DFT results

GLLB-SC run on cubic BAs, P = 10 GPa finished: harmonic average of the effective mass of holes over crystal directions = 0.233 mₑ
GGA-PBEsol run on cubic SrF2 (Fm-3m), at 20 GPa (remark: doubtful) finished: harmonic average of the effective mass of holes over crystal directions = 2.805 mₑ
PBE+D3(BJ) run on B2PSb (R3m, #160), -3% uniaxial strain parallel to [0001] finished: harmonic average of the effective mass of holes over crystal directions = 0.258 mₑ
WC run on Ca2PBr (R-3m, #166) finished: harmonic average of the effective mass of holes over crystal directions = 0.669 mₑ
GGA-PBEsol run on AlBNP (P3m1, #156), +1% uniaxial strain parallel to [11-20] finished: harmonic average of the effective mass of holes over crystal directions = 0.393 mₑ, VRH shear modulus G = 114.3 GPa, VRH Young's modulus = 279.1 GPa, total energy per atom referenced to zero strain = 1.178 meV per atom, applied uniaxial stress (σ > 0 for tension) = 3.316 GPa
GGA-PBE run on zinc-blende GaP (F-43m, #216), (001) in-plane biaxial strain of -1.5% finished: harmonic average of the effective mass of holes over crystal directions = 0.218 mₑ [experiment: unstrained GaP (cubic, F-43m): hole mass = 0.6 m_e]
GGA-PBE run on BeWO4 (F-43m, #216) (remark: doubtful) finished: harmonic average of the effective mass of holes over crystal directions = 1.990 mₑ
GGA-PBEsol run on In2AlN3 (P3m1) (remark: doubtful: the gap is so narrow that the bands may be inverted) finished: harmonic average of the effective mass of holes over crystal directions = 0.140 mₑ